Compound; Space group; Theory; Result
KRbCdSiS₄; I222; r²SCAN; "unit-cell volume 404.4 Å³; number of atoms in the cell 16; volume per atom 25.28 Å³"
TlPaOS₂; P4/nmm; r2SCAN+rVV10; "unit-cell volume 199.0 Å³; number of formula units Z 2"
ScTa4N5; R-3m; r²SCAN; unit-cell volume (hexagonal axes, Z = 3) 321.0 Å³
CsScTe2; P63/mmc; r2SCAN+D3(BJ); unit-cell volume (8 atoms) 283.0 Å³
Cs4CrSe4; I-42m; HSE; "unit-cell volume (18 atoms) 750.0 Å³; volume per atom 41.67 Å³"
KScUSe₅; Cmcm; r2SCAN+rVV10; "unit-cell volume 846.7 Å³; number of formula units Z 4"
CdInAsS; R3m; PET-OMAD-S (machine-learned potential); unit-cell volume (hexagonal axes, Z = 3) 319.1 Å³
CuTlO₂; R3̄m; GGA-PBE; "unit-cell volume (hexagonal axes) 153.2 Å³; number of atoms in the cell 12; volume per atom 12.76 Å³"
Mg4Pd5Cu; P4/mmm; MACE-MPA-0 (machine-learned potential); "unit-cell volume 155.2 Å³; number of atoms in the cell 10"
AgFe3S5; P21; r²SCAN; "unit-cell volume 382.5 Å³; number of formula units Z 2"
YSbO4; I41/a; r²SCAN; "unit-cell volume 302.4 Å³; number of formula units Z 4; volume per atom 12.60 Å³"
LiMnCrCl₆; R3; r²SCAN; "unit-cell volume (hexagonal axes) 578.6 Å³; number of formula units Z 3; volume per atom 21.43 Å³"
LaNiP; P63/mmc; r²SCAN; unit-cell volume (Z = 4) 229.9 Å³
Y7IrO12; R-3; HSE; "unit-cell volume (hexagonal axes) 848.4 Å³; number of formula units Z 3; volume per atom 14.14 Å³"
CoBe₃; Fm3̄m; r²SCAN; "unit-cell volume 131.2 Å³; number of formula units Z 4"
PbMgPuO₆; P3̄1c; r²SCAN; unit-cell volume (18 atoms) 240.8 Å³
Hf3InGaN2; P2/m; r²SCAN; "unit-cell volume (Z = 2) 216.9 Å³; volume per atom 15.49 Å³"
CrTh₂N₃; Immm; r2SCAN+rVV10; unit-cell volume (12 atoms) 174.4 Å³
Y36WMo5O72; P-1; r²SCAN; "unit-cell volume (114 atoms) 1537 Å³; volume per atom 13.48 Å³"
PdAg₂Ga₈; C2/m; r²SCAN; unit-cell volume (Z = 2) 391.8 Å³
TiSiO4; R-3m; MACE-MPA-0 (machine-learned potential); unit-cell volume (hexagonal axes, 36 atoms) 741.4 Å³
orthorhombic SrNi₂P₂; -; GGA-PBE; unit-cell volume (30 atoms) 494.4 Å³
Zr₄PSe₅; C2/m; r2SCAN+rVV10; "unit-cell volume (20 atoms) 461.6 Å³; volume per atom 23.08 Å³"
InAl₂As₂P; P3m1; GGA-PBEsol; unit-cell volume (12 atoms) 284.1 Å³
AcZnIO₆; P312; r²SCAN; unit-cell volume (9 atoms) 128.8 Å³
HfCl₃ (hafnium trichloride); P3̄1m; rev-vdW-DF2; "unit-cell volume 186.3 Å³; number of formula units Z 2"
HfNiGeSi; Pmn2₁; GGA-PBEsol; unit-cell volume (Z = 2) 117.2 Å³
CaMg₂Ni₂; I4/mmm; rMS-RPBEl; "unit-cell volume 195.9 Å³; number of formula units Z 2; volume per atom 19.59 Å³"
ZrPtPdZn; F4̄3m; DFT-LDA; unit-cell volume (Z = 4) 250.0 Å³
MgCd₂Bi₂; P3̄m1; r²SCAN; "unit-cell volume 143.0 Å³; number of atoms in the cell 5"
Ra4HfZr2TaO12; P4/mmm; r²SCAN; unit-cell volume (Z = 1) 298.8 Å³
Mg2Pb5S5Se2; R3m; GGA-PBEsol; unit-cell volume (hexagonal axes, 42 atoms) 1012 Å³